First-principles data

La2RhZn2 (C2/m); r²SCAN; states at the Fermi level 0.72 per eV per atom
orthorhombic Y3Cu (Pnma); r²SCAN; states at the Fermi level 1.04 per eV per atom
orthorhombic Ca2Rh3Al9 (Cmcm); r²SCAN; states at the Fermi level 0.35 per eV per atom
tetragonal Sc2Cr2Ge2C (I4/mmm); r²SCAN; states at the Fermi level 0.57 per eV per atom
Ba2RhZnN (P21/m); r2SCAN+rVV10; states at the Fermi level 0.21 per eV per atom
orthorhombic SrCu2Ga3 (Cmcm); r²SCAN; states at the Fermi level 0.18 per eV per atom
orthorhombic Y3Ni4Ge4 (Immm); r²SCAN; states at the Fermi level 0.62 per eV per atom
rhombohedral Ca2Pt3Al (R-3m); r²SCAN; states at the Fermi level 0.38 per eV per atom
hexagonal BaNi9As5 (P63/mmc); r²SCAN; states at the Fermi level 0.62 per eV per atom
monoclinic MgPd8In2 (C2/m); r²SCAN; states at the Fermi level 0.35 per eV per atom
orthorhombic NpAm2N4 (Pbam); r²SCAN; states at the Fermi level 0.26 per eV per atom
monoclinic Cs3ZnF6 (C2/m); r²SCAN; states at the Fermi level 0.50 per eV per atom
monoclinic YZr5 (Cm); r²SCAN; states at the Fermi level 0.67 per eV per atom
LaMn4S8 (R-3m); r²SCAN; states at the Fermi level 0.51 per eV per atom
monoclinic La3Pd4Al7 (C2/m); r²SCAN; states at the Fermi level 0.45 per eV per atom
Ni2AgZn3 (P4/mmm); r²SCAN; states at the Fermi level 0.34 per eV per atom
monoclinic PdPtGe2 (P21/m); r²SCAN; states at the Fermi level 0.26 per eV per atom
monoclinic Ti2Ta2Nb3 (C2/m); r²SCAN; states at the Fermi level 1.56 per eV per atom
monoclinic Sc2Hf3Co2 (C2/m); r²SCAN; states at the Fermi level 0.65 per eV per atom
monoclinic ScW2Mn9 (C2); r²SCAN; states at the Fermi level 0.71 per eV per atom
hexagonal TiCo6P4 (P-6m2); r²SCAN; states at the Fermi level 0.32 per eV per atom
monoclinic Hf2Cr4Zn3C3 (C2/c); r²SCAN; states at the Fermi level 0.40 per eV per atom
hexagonal Sc4GaSiC2 (P-6m2); r²SCAN; states at the Fermi level 0.28 per eV per atom
monoclinic Pt8Al2Ge (C2/m); r²SCAN; states at the Fermi level 0.38 per eV per atom